DFT results

compound; space group; functional; result
1T-HfS₂; -; r²SCAN+rVV10; "S_vib(50 K) 10.8 J/(mol K); S_vib(100 K) 28.8 J/(mol K); S_vib(200 K) 63.0 J/(mol K); S_vib(298 K) 88.5 J/(mol K); S_vib(600 K) 138.0 J/(mol K); S_vib(1000 K) 175.8 J/(mol K)"
SrRh4B4; P42/n; r2SCAN meta-GGA; "E_above_hull 8 meV atom⁻¹; atomization energy per atom 5.92 eV per atom; total DOS at the Fermi energy 0.45 per eV per atom; γ_band 9.63 mJ/(mol K²); ρ 7.87 g/cm^3"
GeNiSe₃; C2/m, No. 12; r²SCAN+rVV10; "heat capacity C_v at 50 K 39.0 J/(mol K); heat capacity C_v at 100 K 76.5 J/(mol K); heat capacity C_v at 200 K 107.0 J/(mol K); heat capacity C_v at 298 K 116.0 J/(mol K); heat capacity C_v at 600 K 122.5 J/(mol K); heat capacity C_v at 1000 K 124.0 J/(mol K)"
VW; Cmmm; PBEsol+DMFT; Sommerfeld constant 5.332 mJ/(mol K²)